{"compound": "Sr2LaRuO6", "space_group": "C2/m, No. 12", "method": "r2SCAN meta-GGA", "dNN(Ru–O) [Å]": 1.96, "dNN(La–O) [Å]": 2.35, "dNN(Sr–O) [Å]": 2.55}
{"compound": "NpRh2Ge2", "space_group": "I4/mmm, No. 139", "system": "+1% biaxial strain in the (110) plane", "method": "HSE06 hybrid DFT", "net spin moment [μB/atom]": 0.85}
{"compound": "MnCoSn4", "space_group": "I4/m", "method": "r2SCAN meta-GGA", "C16 [GPa]": 5.5}
{"compound": "CaIr2P2", "space_group": "P3221, No. 154", "method": "r2SCAN meta-GGA", "Ca RMS displacement per axis at 0 K [Å]": 0.053, "Ir RMS displacement per axis at 0 K [Å]": 0.029, "P RMS displacement per axis at 0 K [Å]": 0.043}
{"compound": "CaLaPd2Pt6B2", "space_group": "P6/mmm, No. 191", "method": "r2SCAN meta-GGA", "EFG asymmetry parameter η at the B site": 0.00}
{"compound": "Ba2Eu2Cu2Ti2O11", "space_group": "P4/mmm, No. 123", "method": "r²SCAN+U", "largest local spin moment inside an integration sphere [μ_B]": 6.20}
{"compound": "RuIrO4", "space_group": "Cmmm", "system": "neutral Ir vacancy, Ir-rich", "method": "r2SCAN meta-GGA", "formation energy without structural relaxation [eV]": 5.60, "total magnetic moment change ΔM [μ_B]": 0.0}
{"compound": "MgSc2HfN4", "space_group": "P2/m, No. 10", "method": "HSE06 hybrid DFT", "theoretical energy gap [eV]": 0.74}
{"compound": "RhPd4Zn5", "space_group": "P4/mmm, No. 123", "method": "MACE-MPA-0 (machine-learned potential)", "bulk elastic modulus [GPa]": 136}
{"compound": "LiBiCdF6", "space_group": "P-31c, No. 163", "method": "r2SCAN meta-GGA", "principal component of the electric field gradient at the lithium site [×10²¹ V/m²]": -0.04, "EFG asymmetry parameter η at the Li site": 0.00, "magnitude of e²qQ/h at the Li site [MHz]": 0.039, "Li NQR frequency ν_NQR (highest line) [MHz]": 0.019, "principal component of the electric field gradient at the bismuth site [×10²¹ V/m²]": -3.27, "EFG asymmetry parameter η at the Bi site": 0.00}
{"compound": "Cu2InAlSeS3", "space_group": "P1, No. 1", "method": "r2SCAN meta-GGA", "energy above hull (E_hull) [meV/atom]": 25, "cohesive energy (E_coh) [eV atom⁻¹]": 3.91, "volumetric mass density [g/cc]": 4.49}
{"compound": "Ru9Al", "space_group": "P-6m2, No. 187", "system": "-1% biaxial strain in the (11-20) plane", "method": "MS1", "density of states within about 0.2 eV of the Fermi energy [states/eV per atom]": 0.730}
{"compound": "Sc3Se2S2", "space_group": "C2/m", "system": "(100) surface, ending in half a plane of Sc over SeS", "method": "r2SCAN meta-GGA", "Sc surface-atom displacement along the outward normal, referenced to the slab center [Å]": -0.53}
{"compound": "bismuth diselenide", "space_group": "C2/m, No. 12", "system": "at 300 K", "method": "r²SCAN+rVV10", "median mean free path of heat-carrying phonons [nm]": 23, "median speed of heat-carrying phonons [km/s]": 1.5, "median τph (heat carriers) [ps]": 14}
{"compound": "Hf3TaFe4(110)", "space_group": "P4/mmm, No. 123", "system": "10.9 Å film", "method": "r2SCAN meta-GGA", "workfunction [eV]": 4.49}
{"compound": "beryllium diphosphide", "space_group": "P21/c, No. 14", "system": "at 600 K", "method": "r2SCAN meta-GGA", "50% thermal conductivity accumulation frequency at 100 nm grain size [cm^-1]": 127, "90% thermal conductivity accumulation frequency at 100 nm grain size [cm^-1]": 239}
{"compound": "Li6CuB4O10", "space_group": "P-1, No. 2", "method": "r2SCAN meta-GGA", "avg. on-site spring constant k of Li [N/m]": 78, "avg. on-site spring constant k of Cu [N/m]": 235, "avg. on-site spring constant k of B [N/m]": 643, "avg. on-site spring constant k of O [N/m]": 361}
{"compound": "Ba3Tm4O9", "space_group": "R32", "method": "r2SCAN meta-GGA", "peak center of the strongest Raman line [cm^-1]": 164, "Tr(ε∞)/3": 3.92}
{"compound": "PtTi3Se6", "space_group": "R-3, No. 148", "method": "r2SCAN meta-GGA", "5d-projected local density of states at the Fermi level per eV per platinum atom": 0.41, "3d-projected local density of states at the Fermi level per eV per titanium atom": 0.65, "4p-projected local density of states at the Fermi level per eV per selenium atom": 0.14}
{"compound": "CsTaH2Cl8", "space_group": "P-1", "method": "r²SCAN+rVV10 shifted to the HSE06 gap", "refractive index n at 38° from [100] (λ = 589 nm)": 1.86, "589 nm refractive index along an indicatrix axis inclined at 38° to b": 1.89, "principal refractive index at 589 nm (axis inclined 40° to c)": 1.94}
{"compound": "Au2HgSiS3Se", "space_group": "Cm", "method": "GGA-PBEsol", "remark": "doubtful: the gap is so narrow that the bands may be inverted", "effective mass of electrons [m_e]": 0.29}
{"compound": "Cs2NaRhI6", "space_group": "Fm-3m, No. 225", "method": "r²SCAN+rVV10", "average Cs Bader charge [e]": 0.83, "average Na Bader charge [e]": 0.87, "average Rh Bader charge [e]": 0.39, "average I Bader charge [e]": -0.49}
{"compound": "CaZrGeO5", "space_group": "P-1", "system": "Ti substituting for Zr (site 2 of 2), 1 in 4", "method": "r2SCAN meta-GGA", "doped-site bond distance d_avg, averaged over the 6 nearest neighbours [Å]": 1.983, "ΔV_atom/V_atom [%]": -2.462}
{"compound": "Cd3HfRh8", "space_group": "P3m1, No. 156", "method": "r2SCAN meta-GGA", "volumetric mass density [g/cc]": 11.54, "average nearest-neighbor distance [Å]": 2.676, "lattice parameter a [Å]": 5.145, "lattice parameter c [Å]": 8.406, "mean distance between the cadmium site and the 16 closest atoms [Å]": 3.049}